ordered In0.75Al0.25Sb0.5As0.5 (C2), at 2 gigapascals | SevenNet-l3i5 (machine-learned potential) | minimum optical phonon frequency ω_min at the Γ point (imaginary modes negative): 43.83 cm⁻¹
ordered Cd0.5Mg0.5S0.75Se0.25 (Pmm2) | r2SCAN | minimum optical phonon frequency ω_min at the Γ point (imaginary modes negative): 46.35 cm⁻¹ | average electronic part of the relative permittivity: 4.692 | static refractive index n(0) averaged over directions: 2.166
Pd4Pt4Zn (I4/mmm) | r2SCAN | shear modulus: 62.9 GPa | elastic modulus: 172 GPa | Poisson's ratio (μ): 0.37 | density: 15.7 g/cm^3 | bulk modulus under hydrostatic loading: 216 GPa | Ranganathan–Ostoja-Starzewski anisotropy index: 0.87
Ti2Pd3/Si(111) contact | r2SCAN | interfacial energy σ: -0.29 J m-2
NaRhO2(0001) grown on RhF3(01-12) | r2SCAN+rVV10 | ideal work of separation (W_sep): 1.71 J m-2 | shortest film–substrate distance: 2.14 Å | interfacial dipole: -5.78 eV
CuLa2O5Y (C2/m) | r2SCAN | density: 5.41 g/cm^3 | energy above the convex hull of competing phases: 168 meV atom⁻¹ | atomisation energy per atom: 6.39 eV/atom
PdPtAuAl (P4mm) | r2SCAN | 11 component of the elastic stiffness tensor in Voigt notation: 256 GPa | 12 component of the elastic stiffness tensor in Voigt notation: 137 GPa | 13 component of the elastic stiffness tensor in Voigt notation: 156 GPa | 33 component of the elastic stiffness tensor in Voigt notation: 220 GPa | 44 component of the elastic stiffness tensor in Voigt notation: 60.9 GPa | 66 component of the elastic stiffness tensor in Voigt notation: 47.5 GPa
ZnTe(110) on top of cubic CuI(110) | r2SCAN+rVV10 with dielectric-dependent hybrid r2SCAN band edges (remark: not checked against measurements) | valence band offset (film relative to the substrate): 0.11 eV | conduction band offset (film relative to the substrate): -0.53 eV
C7H6N6O6 (P-1) | HSE06 | calculated direct gap Eg^dir: 2.77 eV | calculated SOC-corrected band gap: 2.71 eV
CoCuLa2Mg4 (Amm2) | r2SCAN (remark: metallic, and in good metals electrons carry most of the heat) | B/G: 1.81 | vl: 4.23 km s⁻¹ | shear wave velocity: 2.38 km s⁻¹ | mean sound velocity vm: 2.65 km s⁻¹ | characteristic Debye temperature Θ: 278 K | minimum lattice thermal conductivity: 0.62 W m⁻¹ K⁻¹
β-lead(II) oxide (Pbcm) | HSE06 | calculated electronic band gap: 2.85 eV [experiment: band gap 2.8 eV (massicot (β), approximate value)]
lead palladium oxide (PbPdO2) (Imma) | r2SCAN | electron occupation of the 6s subshell per lead atom: 1.7 | occupied Pb 6s band center relative to the Fermi level: -7.41 eV | electron occupation of the 6p subshell per lead atom: 1.2 | occupied Pb 6p band center relative to the Fermi level: -4.40 eV | electron occupation of the 4d subshell per palladium atom: 8.5 | occupied Pd 4d band center relative to the Fermi level: -3.19 eV